Calculated properties

Compound; Symmetry; Case; Theory; Remark; Result
Ni6TiZr; Cmmm; -; r²SCAN; -; minimum optical phonon frequency ω_min at the Γ point (imaginary modes negative) 110.7 cm⁻¹
GeSi11C2; R3m; -2.4% uniaxial strain along [0001]; r²SCAN; -; minimum optical phonon frequency ω_min at the Γ point (imaginary modes negative) 62.11 cm⁻¹
Ga2Ag2S3Te; C2; +0.75% equibiaxial strain in (010); r²SCAN; -; minimum optical phonon frequency ω_min at the Γ point (imaginary modes negative) 24.31 cm⁻¹
BiNiHf; F-43m; -3% equibiaxial strain in (110); GGA-PBEsol; -; minimum optical phonon frequency ω_min at the Γ point (imaginary modes negative) 130.8 cm⁻¹
AlRu3Nb2; Cmmm; -; SevenNet-l3i5 (machine-learned potential); doubtful: it relaxed to a cell whose proportions differ from the given one's by over 8%; minimum optical phonon frequency ω_min at the Γ point (imaginary modes negative) 62.72 cm⁻¹
In2RbCsI6; Cm; -; r²SCAN; -; minimum optical phonon frequency ω_min at the Γ point (imaginary modes negative) 15.35 cm⁻¹
CN2OS2; P2_12_12_1; under an applied pressure of 1 GPa; r2SCAN+D3(BJ); -; minimum optical phonon frequency ω_min at the Γ point (imaginary modes negative) 52.12 cm⁻¹
MgPd3Au2; P-3m1; -; EAM (force field); -; minimum optical phonon frequency ω_min at the Γ point (imaginary modes negative) 52.13 cm⁻¹
orthorhombic CuGeO3; Pmma; -1.5% uniaxial strain along [010], other dimensions held; r2SCAN+D3(BJ); not the ground state; minimum optical phonon frequency ω_min at the Γ point (imaginary modes negative) 60.33 cm⁻¹
Al3GaO4; P1; +2.4% uniaxial strain along [001], other dimensions held; r²SCAN; -; "minimum optical phonon frequency ω_min at the Γ point (imaginary modes negative) 153.4 cm⁻¹; relative permittivity ε_r (electronic contribution, averaged over directions) 3.896; direction-averaged n(0) 1.974"
LuGeTe; P4/nmm; -; GGA-PBEsol; -; "minimum optical phonon frequency ω_min at the Γ point (imaginary modes negative) 61.09 cm⁻¹; ab-plane electron-phonon resistivity at room temperature 25.27 μΩ-cm; phonon-limited electrical resistivity ρ_c at room temperature 63.65 μΩ-cm; electron-phonon interaction constant lambda 0.697; mean free path l_e of conduction electrons at room temperature 4.538 nm"
Sn2CaSe3; Immm; sheared by +2.25% between the [001] and [010] axes; DFT-LDA; -; minimum optical phonon frequency ω_min at the Γ point (imaginary modes negative) 53.47 cm⁻¹
Cr2FePt9; P4/mmm; -; GGA-PBEsol; -; minimum optical phonon frequency ω_min at the Γ point (imaginary modes negative) 65.85 cm⁻¹
Ca4S3Se; P4/mmm; under an applied pressure of 1.5 GPa; GGA-PBEsol; -; "minimum optical phonon frequency ω_min at the Γ point (imaginary modes negative) 73.27 cm⁻¹; relative permittivity ε_r (electronic contribution, averaged over directions) 5.438; direction-averaged n(0) 2.332; double refraction (n_e − n_o) -0.004"
TiPt5; Cmmm; -; EAM (force field); -; minimum optical phonon frequency ω_min at the Γ point (imaginary modes negative) 81.86 cm⁻¹
Ir5Mo; Cmmm; under an applied pressure of 16 GPa; PET-OMat-S (machine-learned potential); -; minimum optical phonon frequency ω_min at the Γ point (imaginary modes negative) 120.0 cm⁻¹